Q: What does r2SCAN give for tetragonal Ag₄Zn₄Ga (I4/mmm, no. 139)?
A: The EFG Vzz (Ga) is -1.00 ×10²¹ V/m², the (Vxx − Vyy)/Vzz at the Ga site is 0.00, the magnitude of the Ga quadrupole coupling constant is 4.14 MHz and the position of the highest-frequency peak in the gallium NQR spectrum is 2.07 MHz.

Task: estimate the HSE06 result for orthorhombic CsBF₄ (Pnma, no. 62).
Answer: calculated band gap 10.04 eV

Task: estimate the r2SCAN result for Al(TeO3)F (P21/c).
Answer: average volume per atom 12.2 A^3/atom

Q: What does PBEsol give for Sn substituting for Al in WFe4Al (F-43m) (1 in 4)?
A: The ΔE_sub is 1.10 eV.